formula & space group & theory & result \\
\hline
CsF3HgPb & P4mm, no. 99 & r²SCAN & unit-cell volume (12 atoms) 301.6 Å³ \\
ScTc2 & Fd-3m & r²SCAN & unit-cell volume 403.9 Å³; number of formula units Z 8 \\
AgSeTe2 & I4/mmm, no. 139 & GGA-PBE & unit-cell volume (8 atoms) 211.1 Å³ \\
Ba3Cd2Sb4 & C2/m & HSE12 & unit-cell volume (Z = 2) 637.3 Å³ \\
HfMg3N6Ti2 & C2/m, no. 12 & r²SCAN & unit-cell volume (24 atoms) 246.5 Å³; volume per atom 10.27 Å³ \\
SnTa & P-3m1, no. 164 & GGA-PBE & unit-cell volume 99.23 Å³; number of formula units Z 2 \\
AuBr2I2Tl & C2/c, no. 15 & r²SCAN+rVV10 & unit-cell volume (Z = 4) 857.3 Å³ \\
AlAuS2 & R3m, no. 160 & PET-MAD-S 1.6 (machine-learned potential) & unit-cell volume (hexagonal axes) 218.8 Å³; number of atoms in the cell 12 \\
CuHf4Rh & Cmmm, no. 65 & LDA & unit-cell volume 211.5 Å³; number of formula units Z 2; volume per atom 17.63 Å³ \\
Sc4AsP2Te & Cmmm & PET-OMat-S (machine-learned potential) & unit-cell volume (16 atoms) 334.5 Å³; volume per atom 20.91 Å³ \\
Al2Ti3Zn & P4/mmm, no. 123 & HSE & unit-cell volume 95.03 Å³; number of formula units Z 1 \\
MoO6Sr3 & P2_1/c, no. 14 & r²SCAN & unit-cell volume (20 atoms) 293.8 Å³ \\
hexagonal trisodium bismuthide & P6_3/mmc, no. 194 & GGA-PBEsol & unit-cell volume 245.7 Å³; number of atoms in the cell 8; volume per atom 30.71 Å³ \\
Al2Ni9Pd & P4/mmm, no. 123 & GGA-PBE & unit-cell volume 137.8 Å³; number of atoms in the cell 12 \\
CsPbLuF6 & C2/m & GGA-PBE & unit-cell volume 599.4 Å³; number of atoms in the cell 36; volume per atom 16.65 Å³ \\
SiGe5O12 & Cm & r²SCAN & unit-cell volume 515.5 Å³; number of atoms in the cell 36 \\
Pb3S4Zn & C2/m, no. 12 & GGA-PBEsol & unit-cell volume 373.0 Å³; number of formula units Z 2; volume per atom 23.31 Å³ \\
Fe3Ni & P4/mmm, no. 123 & r²SCAN & unit-cell volume (Z = 1) 46.32 Å³ \\
GeHf2NbSi2Zr3 & Amm2, no. 38 & r²SCAN & unit-cell volume 344.3 Å³; number of formula units Z 2 \\
trigonal tellurium & P3_221, no. 154 & PET-MAD-S 1.6 (machine-learned potential) & unit-cell volume 109.6 Å³; number of atoms in the cell 3 \\
MgCO3·5H2O & P1, no. 1 & r²SCAN+rVV10 & unit-cell volume (20 atoms) 164.4 Å³ \\
MoSi2-type AlAu2 & I4/mmm & GGA-PBE & unit-cell volume 100.9 Å³; number of formula units Z 2 \\
BaO4Sr3 & Pm-3m, no. 221 & rigid-ion Morse (force field) & unit-cell volume 144.4 Å³; number of formula units Z 1 \\
CrMn8Ti6V & I4/mmm, no. 139 & r²SCAN & unit-cell volume 400.6 Å³; number of formula units Z 2 \\
As6La9Ni2Te2 & R-3m, no. 166 & r²SCAN & unit-cell volume (hexagonal axes) 1655 Å³; number of atoms in the cell 57; volume per atom 29.04 Å³ \\
alpha-tetraphosphorus trisulfide diiodide & - & r²SCAN+rVV10 & unit-cell volume (Z = 4) 1041 Å³ \\
ordered CaS0.5Te0.5 & P4/mmm, no. 123 & SG4 & unit-cell volume (4 atoms) 108.3 Å³ \\
GeSi5Sn2 & Amm2, no. 38 & GGA-PBEsol & unit-cell volume 377.8 Å³; number of formula units Z 2; volume per atom 23.61 Å³ \\
CuGdNiSi2 & I-4m2, no. 119 & r²SCAN & unit-cell volume 153.6 Å³; number of atoms in the cell 10 \\
rock-salt ScP & Fm-3m & SevenNet-l3i5 (machine-learned potential) & unit-cell volume 150.3 Å³; number of atoms in the cell 8 \\
Sr2GaIrO6 & C2/m & r²SCAN & unit-cell volume (Z = 2) 239.0 Å³ \\
Ga4HfTiZr4 & P4/m, no. 83 & r²SCAN & unit-cell volume 193.8 Å³; number of atoms in the cell 10; volume per atom 19.38 Å³ \\